Computed values

DFT (r2SCAN) predicts that La2 Rh3 Si1 (space group R3̄m) has a Rh–Si nearest-neighbor distance of 2.57 Å and a La–Rh nearest-neighbor distance of 2.89 Å.
r²SCAN+rVV10 gives Ba1 F1 Se2 Y1 (space group P4/mmm) an average volume per atom of 26.8 Å³/atom.